Computed values

Free carriers (electrons) in GaS2 [P-1] was studied in r²SCAN + spin-orbit coupling, where its Seebeck coefficient (1e+18 cm⁻³ doping, 600 K) equals -565 μV K⁻¹, its Seebeck coefficient (1e+19 cm⁻³ doping, 600 K) equals -370 μV K⁻¹, its Seebeck coefficient (1e+20 cm⁻³ doping, 600 K) equals -200 μV K⁻¹ and its Seebeck coefficient (1e+21 cm⁻³ doping, 600 K) equals -73 μV K⁻¹. A Cl_Se center (site 2 of 3) in Cd2Zn4S3Se3 [Pm] (substitution level 1/6) was studied in r²SCAN, where its cell parameter a equals 7.039 angstrom, its unit cell dimension b equals 3.912 angstrom, its unit-cell parameter c equals 10.01 angstrom, its average bond length at the dopant site (4 nearest neighbors) equals 2.639 angstrom and its lattice volume change on a per-atom basis equals 0.021 %. Rh [Fm-3m] was studied in PBEsol (remark: doubtful), where its incompressibility equals 297 GPa. Measurements on it find a bulk modulus of 271 GPa (fcc). Within r²SCAN, a substitutionally disordered alloy of CaLuAlO4 [Pnma] is found to have a ΔH_mix of 74.6 meV atom⁻¹, an alloy interaction parameter of 1.045 eV per shared site, a crystallographic density Dx of 6.43 g cm⁻³ and a unit-cell volume increase over the Vegard value of 1.2 %. Within vdW-DF2, CsVCl3 [P63/mmc] ((0001) in-plane biaxial strain of +1.5%, no out-of-plane cell relaxation) (remark: doubtful: the run may have ended in a false, metastable or unconverged electronic or spin state) is found to have a magnetic moment of 0.45 μB/atom. BaRe2O8·H2O [P-1] was studied in r²SCAN, where its average Bader volume of Ba equals 24.1 Å3, its average Bader volume of Re equals 11.5 Å3, its average Bader volume of O equals 17.5 Å3 and its average Bader volume of H equals 2.1 Å3. Within PET-MAD-S 1.6 (machine-learned potential), CaAg2ZnF8 [C2/m] is found to have a lowest q = 0 optical phonon frequency ν_opt (minus sign if imaginary) of 40.14 1/cm. Within PET-OMat-S+D3(BJ) (machine-learned potential), PbCdBr2I2 [C2/m] is found to have a lowest q = 0 optical phonon frequency ν_opt (minus sign if imaginary) of 27.64 1/cm. Within r²SCAN, Hf2BTe [R-3m] is found to have a real part ε1 of the complex permittivity for 633 nm light of 7.2 and a dielectric loss factor ε″ at 633 nm wavelength of 13. Within PBEsol, Hf2InC MAX phase [P63/mmc] is found to have a N(E) within ~0.2 eV of EF of 0.247 states/eV per atom. Within r²SCAN, quasi-skutterudite Sr3Ir4Sn13 is found to have an electric field gradient Vzz at Sr of 5.27 ×10²¹ V/m², a Sr quadrupolar asymmetry parameter ηQ of 0.00, a modulus of the strontium nuclear quadrupole coupling e²Qq/h of 38.9 MHz and a highest ν_NQR(Sr) of 6.48 MHz. Within r²SCAN+U, MgNiRhO4 [Imma] is found to have a d ln M/d ln V of 0.69 and an inverse volume compressibility of 170 GPa. Within r²SCAN, PrMnSi2 [Cmcm] is found to have an elastic stiffness C11 of 149 GPa, an elastic stiffness C12 of 45.2 GPa, an elastic stiffness C13 of 39.3 GPa, an elastic stiffness C22 of 180 GPa, an elastic stiffness C23 of 58.9 GPa and an elastic stiffness C33 of 142 GPa. the V4W(0001) surface [R-3m] (13.0 Å thick film) was studied in PET-OMat-S (machine-learned potential), where its surface energy per unit area equals 2.77 J/m2. Within r²SCAN+rVV10, RbErGeBr6 [P312] is found to have a mh* (ab plane) of 8.1 m₀ and a hole eff. mass (c direction) of 10 m₀. Within r²SCAN, TiAs [P63/mmc] is found to have a CIE L* of 73, a colour parameter a* of 1, a b* of 2 and a metric chroma C*ab of 3. Within LDA, TeSe2 [P21] (remark: doubtful: it includes the strain energy of another functional's geometry) is found to have a formation enthalpy of 0.11 eV atom⁻¹. Within r²SCAN, SrOs2P2 [I4/mmm] is found to have an elastic stiffness C11 of 260 GPa, an elastic stiffness C12 of 112 GPa, an elastic stiffness C13 of 59.8 GPa, an elastic stiffness C33 of 93.8 GPa, an elastic stiffness C44 of 27.7 GPa and an elastic stiffness C66 of 128 GPa. Cmc21 Si2N2O(110) on Pbcn BiVO4(010) was studied in r²SCAN+rVV10, where its work of separation equals 2.13 J/m2, its shortest film–substrate distance equals 1.66 angstrom and its dipole-induced potential shift at the interface equals 0.0225 eV. TiBrCl3 [Pmn21] was studied in r²SCAN+rVV10, where its formation enthalpy equals -1.74 eV atom⁻¹. CaV2O5 [Pmmn] was studied in r²SCAN with the gap of HSE06, with independent particles, where its thin-film extinction coefficient (k) at λ = 193 nm equals 0.08 and its film RI at 193 nm equals 2.52. Na2GeO2(OH)2·5H2O [P21] was studied in HSE06, where its calculated bandgap energy equals 6.11 eV. Ru2Zn6Ga [C2/m] was studied in r²SCAN, where its magnetic moment equals 0.00 μB/atom. Within r²SCAN+rVV10, the Au (111)/monolayer SnS2 contact is found to have an ideal work of separation (unrelaxed) of 0.582 J/m2, an interlayer distance of 2.572 angstrom, a work function Φ of the contact of 5.266 eV and a vacuum level with the sheet relative to that without it of -0.138 eV. SnSi2O6 [C2/c] was studied in r²SCAN, where its 5s orbital population per Sn atom (occupied states) equals 0.6, its occupied Sn 5s band centre relative to the VBM equals -7.09 eV, its 5p orbital population per Sn atom (occupied states) equals 0.9, its occupied Sn 5p band centre relative to the VBM equals -4.38 eV, its 3p orbital population per Si atom (occupied states) equals 0.9 and its occupied Si 3p band centre relative to the VBM equals -4.35 eV. NbGa2Al [I-4m2] was studied in r²SCAN, where its Tc (μ* = 0.10) equals 0.00 K and its Tc (μ* = 0.16) equals 0.00 K. Within r²SCAN, FePd2Au [P4/mmm] (remark: metallic, and in good metals electrons carry most of the heat) is found to have a B/G ratio of 3.65, a longitudinal sound velocity of 4.25 km/s, a sound velocity vT (shear mode) of 1.90 km/s, an average sound speed v_avg of 2.15 km/s, a Debye temperature of 259 K and a minimum lattice thermal conductivity of 0.73 W/mK. YSc3(BO3)4 [P-1] was studied in r²SCAN, where its specific heat at constant volume at 298 K equals 0.687 kJ/(kg K). NiVO3 [P-1] was studied in r²SCAN+U, where its vibrational free energy at 50 K equals 71 meV atom⁻¹, its vibrational free energy at 100 K equals 70 meV atom⁻¹, its vibrational free energy at 200 K equals 64 meV atom⁻¹, its vibrational free energy at 298 K equals 50 meV atom⁻¹, its vibrational free energy at 600 K equals -26 meV atom⁻¹ and its vibrational free energy at 1000 K equals -182 meV atom⁻¹. Within PET-OMat-S (machine-learned potential), Cu2SiO4 [I-42d] (+0.8% biaxial strain in the (001) plane) is found to have a strain energy per atom of 0.663 meV atom⁻¹ and a mean biaxial stress (tension positive) of 1.240 GPa. Ca3ErTi4O12 [Pm] was studied in HSE06 (remark: 4f moments left out), where its highest Ti on-site moment magnitude within atom-centered spheres equals 0.19 μ_B. Ca3HgO4 [Pmmn] was studied in r²SCAN+rVV10 (remark: with spin-orbit coupling), where its signed distance to the hull of all other phases (positive above) equals 165 meV atom⁻¹.